Calculated properties

Q: What does r2SCAN+rVV10 give for Cs2Mo3Se3Te3W3 [P-6]?
A: The volume of the unit cell is 386.7 Å³, the number of formula units Z is 1 and the volume per atom is 27.62 Å³.

Q: What does r2SCAN give for InMg [P4/mmm]?
A: The unit-cell volume (Z = 1) is 45.36 Å³.

Q: What does r2SCAN+rVV10 give for cubic perovskite BaNbO3 [Pm-3m]?
A: The unit cell volume is 68.35 Å³, the number of formula units Z is 1 and the volume per atom is 13.67 Å³.

Task: estimate the r2SCAN result for RbCmW2O8 [C2/c].
Answer: cell volume V 667.7 Å³, number of atoms in the cell 48 and volume per atom 13.91 Å³

Task: estimate the PET-OMAD-S (machine-learned potential) result for AlIn3N3P [P3m1].
Answer: volume of the unit cell (Z = 1) 129.6 Å³ and volume per atom 16.20 Å³

Task: estimate the r2SCAN result for HfO4Ta [P-421m].
Answer: volume of the unit cell 145.6 Å³ and number of formula units Z 2

Task: estimate the HISS result for Cd2OSe [P-4m2].
Answer: volume of the conventional unit cell (Z = 2) 168.5 Å³

Task: estimate the r2SCAN+rVV10 result for Ba3MnS6U [R-3c].
Answer: conventional cell volume (hexagonal axes, 66 atoms) 1711 Å³

Q: What does PBEsol give for GaN6Sc4Y [Cmmm]?
A: The cell volume (24 atoms) is 276.5 Å³.

Q: What does PET-OMat-S (machine-learned potential) give for CaGaSc [P63/mmc]?
A: The unit-cell volume (Z = 2) is 144.4 Å³.

Task: estimate the r2SCAN+rVV10 result for PPdS4Tl [P42/mcm].
Answer: cell volume (Z = 4) 792.7 Å³

Q: What does LDA give for Lu2O3 [P-3m1]?
A: The conventional cell volume (5 atoms) is 59.15 Å³.

Q: What does PET-OMAD-S+D3(BJ) (machine-learned potential) give for β-Si3N4 [P63/m]?
A: The unit cell volume (Z = 2) is 144.9 Å³.

Task: estimate the r2SCAN+rVV10 result for HfK3La3Se8 [R-3m].
Answer: unit cell volume (hexagonal axes, 45 atoms) 1461 Å³

Task: estimate the HSE06+D3 result for BrINbS2 [P-1].
Answer: volume of the conventional unit cell (10 atoms) 269.3 Å³ and volume per atom 26.93 Å³

Q: What does r2SCAN give for Rh2Y3Zn9 [Immm]?
A: The volume of the unit cell is 482.2 Å³ and the number of atoms in the cell is 28.

Q: What does r2SCAN give for AlIn3Sr2 [Cm]?
A: The unit cell volume is 343.3 Å³, the number of atoms in the cell is 12 and the volume per atom is 28.61 Å³.

Task: estimate the r2SCAN result for Ti6InAl [P-6m2].
Answer: conventional cell volume (8 atoms) 139.1 Å³

Q: What does r2SCAN give for O4Sc7Zr [R3m]?
A: The unit-cell volume (hexagonal axes, Z = 3) is 561.2 Å³ and the volume per atom is 15.59 Å³.

Task: estimate the r2SCAN+rVV10 result for In2Te4V [P-3m1].
Answer: conventional cell volume 230.7 Å³ and number of formula units Z 1

Q: What does r2SCAN give for Sr3Tl [Pm-3m]?
A: The cell volume V is 161.0 Å³ and the number of atoms in the cell is 4.

Task: estimate the PET-OMat-S (machine-learned potential) result for Cu2CdSnS2Te2 [Fmm2].
Answer: unit-cell volume (Z = 4) 835.9 Å³ and volume per atom 26.12 Å³

Q: What does PBE give for Al3As2P [Imm2]?
A: The cell volume V is 271.2 Å³, the number of formula units Z is 2 and the volume per atom is 22.60 Å³.

Task: estimate the PBE result for Ge2HfSi2Ti2Zr [Pm].
Answer: cell volume (16 atoms) 269.5 Å³